formula & space group & case & functional & result & experiment \\
\hline
spinel MgRh$_{2}$O$_{4}$ & - & - & r2SCAN, harmonic & upper bound over lower bound of the lowest forbidden phonon frequency range (DFT-r2SCAN, 1 if there is none) 1.12; r2SCAN zero-point vibrational energy 74.2 meV per atom; harmonic vibrational entropy at 298 K from r2SCAN 106.4 J/(mol K) & - \\
Co$_{3}$P & P4/nmm, tetragonal & - & r2SCAN, harmonic & upper bound over lower bound of the lowest forbidden phonon frequency range (DFT-r2SCAN, 1 if there is none) 1.21; r2SCAN zero-point vibrational energy 49.2 meV per atom; harmonic vibrational entropy at 298 K from r2SCAN 90.4 J/(mol K); volumetric heat capacity at 298 K in the harmonic approximation (r2SCAN) 3.23 MJ/(m³·K) & - \\
W$_{4}$Se$_{5}$S$_{3}$ & R3m, rhombohedral & - & r2SCAN+rVV10, harmonic & upper bound over lower bound of the lowest forbidden phonon frequency range (DFT-r2SCAN, 1 if there is none) 1.22; r2SCAN zero-point vibrational energy 41.7 meV per atom; harmonic vibrational entropy at 298 K from r2SCAN 329 J/(mol K) & - \\
CuMn$_{2}$P$_{2}$N$_{5}$ & Cmc2$_{1}$, orthorhombic & - & harmonic phonons (r2SCAN+rVV10, with PBEsol+U's Born charges) & upper bound over lower bound of the lowest forbidden phonon frequency range (DFT-r2SCAN, 1 if there is none) 1.02; r2SCAN zero-point vibrational energy 87.3 meV per atom; harmonic vibrational entropy at 298 K from r2SCAN 166 J/(mol K); harmonic phonon specific heat C$_{ph}$ at 298 K using the r2SCAN functional 165 J/(mol K) & - \\
Cd3Sb2O8 & I41/a & - & r2SCAN, harmonic & upper bound over lower bound of the lowest forbidden phonon frequency range (DFT-r2SCAN, 1 if there is none) 1.01; r2SCAN zero-point vibrational energy 61.5 meV per atom; harmonic vibrational entropy at 298 K from r2SCAN 292 J/(mol K) & - \\
Ba$_{2}$Y$_{2}$Sc$_{6}$In$_{4}$O$_{3}$ & I4/mmm, tetragonal & - & r2SCAN+rVV10, harmonic & upper bound over lower bound of the lowest forbidden phonon frequency range (DFT-r2SCAN, 1 if there is none) 1.03; r2SCAN zero-point vibrational energy 33.7 meV per atom; harmonic vibrational entropy at 298 K from r2SCAN 561 J/(mol K) & - \\
Li$_{2}$CaSiO$_{4}$ & I$\bar{4}$2m, tetragonal & - & r2SCAN+rVV10, harmonic & upper bound over lower bound of the lowest forbidden phonon frequency range (DFT-r2SCAN, 1 if there is none) 1.3; r2SCAN zero-point vibrational energy 83.9 meV per atom; harmonic vibrational entropy at 298 K from r2SCAN 115.2 J/(mol K) & - \\
Na$_{2}$O$_{2}$ & P$\bar{6}$2m, hexagonal & - & r2SCAN, harmonic & upper bound over lower bound of the lowest forbidden phonon frequency range (DFT-r2SCAN, 1 if there is none) 1.85; r2SCAN zero-point vibrational energy 54.0 meV per atom; harmonic vibrational entropy at 298 K from r2SCAN 89.2 J/(mol K) & standard entropy = 95 J/(mol K) (hexagonal, 298 K) \\
BaSiO$_{3}$ & R$\bar{3}$m, rhombohedral & element: Si & r2SCAN, harmonic & upper bound over lower bound of the lowest forbidden phonon frequency range (DFT-r2SCAN, 1 if there is none) 1; r2SCAN zero-point vibrational energy 73.4 meV per atom; harmonic vibrational entropy at 298 K from r2SCAN 88.5 J/(mol K); r2SCAN Si-projected mean phonon frequency ⟨ω⟩ 455 cm^-1; mean force constant of Si (r2SCAN) 408 N/m; single-axis r.m.s. atomic displacement √⟨u²⟩ of Si at T = 0 K (r2SCAN meta-GGA) 0.0415 Å & BaSiO3 (orthorhombic, P212121): standard entropy = 110 J/(mol K) \\
LiBe$_{3}$BO$_{5}$ & P2$_{1}$, monoclinic & - & r2SCAN, harmonic & upper bound over lower bound of the lowest forbidden phonon frequency range (DFT-r2SCAN, 1 if there is none) 1; r2SCAN zero-point vibrational energy 116.8 meV per atom; harmonic vibrational entropy at 298 K from r2SCAN 72 J/(mol K) & - \\
Y$_{2}$Pt$_{3}$Ge$_{5}$ & Ibam, orthorhombic & element: Y & r2SCAN, harmonic & upper bound over lower bound of the lowest forbidden phonon frequency range (DFT-r2SCAN, 1 if there is none) 1.08; r2SCAN zero-point vibrational energy 26.1 meV per atom; harmonic vibrational entropy at 298 K from r2SCAN 384 J/(mol K); r2SCAN Y-projected mean phonon frequency ⟨ω⟩ 111 cm^-1; mean force constant of Y (r2SCAN) 70 N/m & - \\
Nb$_{3}$Zn$_{3}$N & Fd$\bar{3}$m, cubic & element: N & r2SCAN, harmonic & upper bound over lower bound of the lowest forbidden phonon frequency range (DFT-r2SCAN, 1 if there is none) 1.99; r2SCAN zero-point vibrational energy 41.9 meV per atom; harmonic vibrational entropy at 298 K from r2SCAN 198.1 J/(mol K); r2SCAN N-projected mean phonon frequency ⟨ω⟩ 528 cm^-1; mean force constant of N (r2SCAN) 238 N/m; single-axis r.m.s. atomic displacement √⟨u²⟩ of N at T = 0 K (r2SCAN meta-GGA) 0.0508 Å & - \\